Calculated properties

Fe1 In1 Rh2 in Pm-3m | PBEsol | conventional cell volume (16 atoms) 234.1 Å³ | volume per atom 14.63 Å³
Ge1 Se1 in Cmcm | LDA | conventional cell volume (Z = 4) 198.5 Å³
Cu1 La1 Pt2 Zn2 in Cccm | r2SCAN | conventional cell volume 418.0 Å³ | number of formula units Z 4 | volume per atom 17.42 Å³
LiAg3HfTe4 in P-43m | PBEsol | conventional cell volume (Z = 1) 260.4 Å³ | volume per atom 28.94 Å³
Li1 O6 Pb2 Re1 in Fm-3m | MACE-MPA-0 (machine-learned potential) | conventional cell volume 515.6 Å³ | number of formula units Z 4
Rb2Au2HfTe4 in C2/m | r2SCAN | conventional cell volume 570.5 Å³ | number of formula units Z 2 | volume per atom 31.69 Å³
F2 Ti1 in R3m | rVV10 | conventional cell volume (hexagonal axes, Z = 3) 106.4 Å³
Ca2 La1 O6 Ta1 in R-3 | optB88-vdW | conventional cell volume (hexagonal axes, 30 atoms) 436.9 Å³
As2 Mn3 Pt1 in I-42d | r2SCAN | conventional cell volume (24 atoms) 411.1 Å³
NaNb9W4S2 in P4/mmm | r2SCAN | conventional cell volume 274.9 Å³ | number of atoms in the cell 16
O6 Pb2 Sn1 Ti1 in P4/mmm | PBE | conventional cell volume 132.3 Å³ | number of atoms in the cell 10 | volume per atom 13.23 Å³
Ir1 O6 Sc1 Y1 in P-31c | r2SCAN | conventional cell volume 229.1 Å³ | number of formula units Z 2 | volume per atom 12.73 Å³